{"formula": "C₁₅H₃₀O₄", "sg": "P1, no. 1", "xc": "r2SCAN+rVV10", "C44 [GPa]": 9.9, "C55 [GPa]": 9.7, "C66 [GPa]": 5.2, "C14 [GPa]": 2.4, "C15 [GPa]": -1.2, "C16 [GPa]": 1.4}
{"formula": "F₆HgNa₂", "sg": "Pnnm, no. 58", "xc": "r²SCAN", "b-axis hole mass mh,b [m₀]": 21, "hole effective mass along the a axis [m₀]": 46}
{"formula": "Co₃FeSc₂", "sg": "P6₃/mmc, no. 194", "xc": "GGA-PBEsol", "formation energy from the elements [eV/atom]": -0.3}
{"formula": "CdPt", "sg": "P4/mmm, no. 123", "xc": "r²SCAN", "calculated band gap Eg [eV]": 0.0}
{"formula": "Co3Ga2Al", "sg": "P4/mmm", "xc": "r²SCAN", "log-log slope of magnetic moment versus volume": 3.00, "incompressibility K [GPa]": 185}
{"formula": "N₂Zr₃", "sg": "Immm, no. 71", "xc": "r²SCAN", "unscreened free-carrier plasma energy ħω_p [eV]": 4.31, "lowest principal unscreened plasma frequency [eV]": 3.39, "lowest volume plasmon energy Ep [eV]": 14.78, "−ε1/ε2 at 633 nm": 0.05, "solar energy absorption of an opaque layer [%]": 43, "visible light transmittance of a 10 nm film [%]": 23}
{"formula": "Al₅Lu₃O₁₂ garnet", "xc": "r²SCAN", "modulus of the oxygen nuclear quadrupole coupling e²Qq/h [MHz]": 1.31, "highest O NQR frequency [MHz]": 0.347}
{"formula": "Br₈Ga₂U", "sg": "C2/m, no. 12", "xc": "r2SCAN+rVV10", "hull distance [meV/atom]": 44, "cohesive energy [eV/atom]": 3.34, "density [g/cm3]": 4.54, "heat of formation with spin-orbit effects included [eV/atom]": -1.157}
{"formula": "CsMgO₄P", "sg": "P2₁/c, no. 14", "xc": "r²SCAN", "avg. Bader charge (Cs) [e]": 0.89, "avg. Bader charge (Mg) [e]": 1.77, "avg. Bader charge (P) [e]": 3.90, "avg. Bader charge (O) [e]": -1.64}
{"formula": "In₃SbTe₂", "sg": "P3̄m1, no. 164", "xc": "r2SCAN+rVV10", "shear modulus G [GPa]": 26.9, "tensile modulus [GPa]": 69.2, "Poisson ratio": 0.29, "density [g/cm3]": 6.93, "incompressibility K [GPa]": 54.1, "A^U": 0.34}
{"formula": "orthorhombic GeS2", "sg": "Fdd2", "experiment": "GeS2 (amorphous): bulk modulus = 13.5 GPa", "xc": "r2SCAN+rVV10", "bulk modulus B [GPa]": 23}
{"formula": "Al₃InN₄", "sg": "Cm, no. 8", "xc": "r²SCAN", "electron effective mass at 20° from the normal to the bc plane [m₀]": 0.25, "me* at 20° from c [m₀]": 0.27, "me* along b [m₀]": 0.28}
{"formula": "monoclinic O₂Zr", "sg": "P2₁/c, no. 14", "case": "[100], [010] shear strain component = +6.75%", "xc": "HSE06", "electron effective mass m* [m₀]": 1.87}
{"formula": "rock-salt PbSe", "sg": "Fm3̄m, no. 225", "experiment": "smallest direct gap = 0.29 eV (rocksalt, 300 K, direct)", "xc": "MN12-SX", "calculated smallest direct gap [eV]": 1.134}
{"formula": "Al₇Ga₂Mo₂", "sg": "C2/m, no. 12", "xc": "r²SCAN", "Bader volume averaged over Mo sites [Å^3]": 26.3, "Bader volume averaged over Ga sites [Å^3]": 21.5, "Bader volume averaged over Al sites [Å^3]": 11.4}
{"formula": "B₂CaIrO₆", "sg": "R3̄, no. 148", "case": "600 K", "xc": "r²SCAN", "lattice thermal conductivity κL [W/m·K]": 5.7, "isotopically pure lattice thermal conductivity [W/m·K]": 5.8, "lattice contribution to the thermal conductivity with 100 nm grains [W/m·K]": 4.4, "lattice heat diffusivity [mm²/s]": 1.7, "isochoric heat capacity per unit volume [MJ/(m³ K)]": 3.32, "heat-capacity-weighted anharmonic phonon linewidth as a percentage of frequency": 2.6}